Simulation summary

We ran r2SCAN on B19 MgCd and found that its total magnetic moment is 0.00 μB/formula unit.